## LaRuPdGe2 in I-4m2
r²SCAN results
B<sub>0</sub>: 120 GPa

## Rh<sub>2</sub>NiNb in P4/mmm, #123
r²SCAN results
interband part of Im ε(ω) at a photon energy of 0.5 eV: 16
interband part of Im ε(ω) at a photon energy of 0.75 eV: 29
interband part of Im ε(ω) at a photon energy of 1 eV: 29
interband part of Im ε(ω) at a photon energy of 1.25 eV: 38
interband part of Im ε(ω) at a photon energy of 1.5 eV: 44
interband part of Im ε(ω) at a photon energy of 2 eV: 49